Calculated properties

Within DFT-r2SCAN, monoclinic Li₃Ca₂OsO₆ (C2/m, No. 12) is found to have a volume of the unit cell of 269.3 Å³ and a number of formula units Z of 2.